FeNiAs<sub>6</sub> (C2/m) by r2SCAN meta-GGA -> volume of the unit cell (Z = 4) 560.0 Å³, volume per atom 17.50 Å³
ZrW<sub>2</sub>N<sub>3</sub> (Immm) by PET-OMat-S (machine-learned potential) -> volume of the unit cell 131.1 Å³, number of formula units Z 2
BaMg5Hg2 (Immm) by DFT (PBEsol) -> volume of the unit cell 413.1 Å³, number of formula units Z 2
Mg2Al2Se5 (P-3m1) by rVV10 -> volume of the unit cell 216.5 Å³, number of atoms in the cell 9